PET-MAD-S 1.6 (machine-learned potential) predicts that HfAg3NaS4 (P-42m, No. 111) has a volume of the conventional unit cell of 226.8 Å³ and a number of formula units Z of 1.
PET-OMat-S (machine-learned potential) predicts that ordered In0.5Ga0.25Al0.25N (Cm, No. 8) has a unit-cell volume (32 atoms) of 431.4 Å³.